r2SCAN+rVV10 run on NaGaBiSb3 (Pnma) finished: volume = 31 Å³ per atom
r2SCAN meta-GGA run on In₃Al₁₃S₂₁ (Cm, No. 8) finished: nearest neighbours (Al–S) = 2.17 Å, nearest neighbours (In–S) = 2.96 Å
r2SCAN meta-GGA run on TaIr₃In₂ (P4/mmm, No. 123) finished: field gradient's asymmetry (Ta) = 0.00, field gradient Vzz (In) = -4.28 ×10²¹ V/m², field gradient's asymmetry (In) = 0.00
r2SCAN+rVV10 run on rhombohedral Bi₄Se₃(0001)/body-centered cubic W(110) interface, lattice match 3 finished: work of separation = 2.52 J/m², shortest distance across = 2.49 Å, contact potential = 0.150 eV
r2SCAN+rVV10 run on PdSb₃ (Im-3, No. 204), 121Sb Mössbauer parameters finished: isomer shift against InSb (Sb) = -1.64 mm/s, quadrupole coupling (Sb) = -3.51 mm/s, field gradient Vzz (Sb) = 8.00 ×10²¹ V/m², field gradient's asymmetry (Sb) = 0.82
Boltzmann equation in PET-MAD, on a structure that the potential relaxed and DFT didn't run on CsCuO₂ (Cmcm, No. 63), temperature: 300 finished: mean lattice thermal conductivity at 300 K by the Boltzmann equation in a learned potential = 3.40 W/(m K), lattice thermal conductivity in its best direction at 300 K by the Boltzmann equation in a learned potential = 8.96 W/(m K), lattice thermal conductivity in its worst direction at 300 K by the Boltzmann equation in a learned potential = 0.57 W/(m K), ratio of the best direction's lattice thermal conductivity to the worst's at 300 K by the Boltzmann equation in a learned potential = 15.82, mean lattice thermal conductivity with one isotope of each element at 300 K by the Boltzmann equation in a learned potential = 3.50 W/(m K), mean width of the phonons, as a share of their frequency, at 300 K by the Boltzmann equation in a learned potential = 6.30 %
r2SCAN meta-GGA run on NiCuIn₄ (P4/mmm, No. 123), at a pressure of 1.5 GPa finished: lowest optical phonon at the zone centre (negative if imaginary) = 76.47 cm⁻¹
r2SCAN with HSE06 band edges run on interface between ZrN and 6H-SiC(000-1) (remark: this method failed its lab check) finished: electron barrier = 0.53 eV, hole barrier = 2.38 eV
HSE06 hybrid DFT run on TlOsOCl4 (C2/m) finished: computed band gap = 1.0 eV
r2SCAN meta-GGA run on MgNbPd₆ (P4/mmm, No. 123) finished: absorption of a small sphere in water (400 to 700 nm) = 9.4 μm²/μm³, absorption of a small sphere in water (700 to 1350 nm) = 2.6 μm²/μm³
r2SCAN meta-GGA run on Ba6ZrSe6S2 (I4/mmm) finished: electron effective mass = 0.65 electron masses
GGA-PBEsol run on RbGaPH (P63mc) finished: bulk modulus = 40 GPa
GGA-PBEsol run on Mn₅Co (P-62m, No. 189) finished: density of states within about 0.2 eV of the Fermi level = 1.225 states/eV per atom, shear modulus (Hill average) = 153.2 GPa, Young's modulus (Hill average) = 395.0 GPa, elastic constant C11 = 508.6 GPa, elastic constant C12 = 245.8 GPa, elastic constant C13 = 176.8 GPa
HSE06 hybrid DFT run on Bi₁₂AuTa₃O₂₈ (P1, No. 1) finished: formation energy = -1.4 eV per atom
r2SCAN+rVV10 run on Tl2TbScTe4 (P2/m) finished: electron effective mass = 0.84 electron masses
r2SCAN meta-GGA run on Sc₂Rh₅AgB₂ (P4/mbm, No. 127) finished: unscreened plasma energy of free electrons = 3.64 eV, least unscreened plasma energy over polarisations = 2.38 eV, lowest plasmon = 19.29 eV, plasmonic quality −ε1/ε2 at 633 nm = 0.10, sunlight absorbed by an opaque piece = 43 %, daylight through a 10 nm film = 22 %